Computed values

| crystal | space group | method | result |
|---|---|---|---|
| orthorhombic Nb4Ni | #69 | DFT-PBEsol | cell volume (20 atoms) 320.7 Å³ |
| Y2SiMoO8 | I-4 | DFT-HSE06 | cell volume 277.3 Å³; number of formula units Z 2; volume per atom 11.56 Å³ |
| cubic Li6CaCl8 | #225 | r2SCAN+rVV10 | cell volume (60 atoms) 1115 Å³ |
| monoclinic Ru3IrO8 | #12 | GFN1-xTB (tight binding) | cell volume (Z = 2) 258.9 Å³ |
| trigonal Al3P2Sb | #156 | DFT-PBE | cell volume (Z = 1) 143.6 Å³ |
| trigonal SbSeCl | #156 | r2SCAN+D3(BJ) | cell volume 84.24 Å³; number of atoms in the cell 3 |
| Pb5SSe4 | C2/m | DFT-PBEsol | cell volume 557.2 Å³; number of formula units Z 2 |
| tetragonal Ba2ZrSnO6 | #87 | DFT-PBEsol | cell volume (20 atoms) 286.0 Å³ |
| aktashite (Cu6Hg3As4S12) | - | r2SCAN+D3(BJ) | cell volume (hexagonal axes) 1502 Å³; number of atoms in the cell 75 |
| monoclinic Cd2Sn2Sb3As | #5 | DFT-r2SCAN | cell volume 531.7 Å³; number of formula units Z 2 |
| rhombohedral GdLuFe4 | #166 | DFT-r2SCAN | cell volume (hexagonal axes, Z = 6) 581.8 Å³ |
| tetragonal HfGeO4 | #88 | MACE-MPA-0 (machine-learned potential) | cell volume (24 atoms) 253.2 Å³ |
| Ti5TaAu2 | P-4m2 | DFT-PBEsol | cell volume 129.7 Å³; number of atoms in the cell 8 |
| hexagonal Mo2WN | #194 | PET-OMat-S (machine-learned potential) | cell volume (8 atoms) 106.3 Å³ |
| monoclinic Pt6Al3Ge2Si | #4 | DFT-r2SCAN | cell volume 377.5 Å³; number of formula units Z 2 |
| ScPtNiZn | I-4m2 | DFT-r2SCAN | cell volume (Z = 2) 116.8 Å³ |
| hexagonal TiWP2 | #187 | DFT-r2SCAN | cell volume (4 atoms) 59.20 Å³ |
| orthorhombic Ti3Nb | #59 | PET-OMAD-S (machine-learned potential) | cell volume (Z = 2) 135.0 Å³ |
| monoclinic Ag2F5 | #12 | DFT-r2SCAN | cell volume (Z = 4) 397.9 Å³ |
| tetragonal WPt8 | #139 | r2SCAN+SOC | cell volume 274.7 Å³; number of atoms in the cell 18 |
| cubic PdCuZnAl | #216 | DFT-r2SCAN | cell volume (Z = 4) 215.0 Å³; volume per atom 13.44 Å³ |
| orthorhombic SnSe2 | #43 | HSE06+D3 | cell volume 2327 Å³; number of atoms in the cell 72; volume per atom 32.32 Å³ |
| NaLaGe2O6 | I-42m | MACE-MPA-0 (machine-learned potential) | cell volume (20 atoms) 221.1 Å³ |
| Sr2BN2I | R-3m | PET-OMat-S (machine-learned potential) | cell volume (hexagonal axes, 18 atoms) 429.4 Å³ |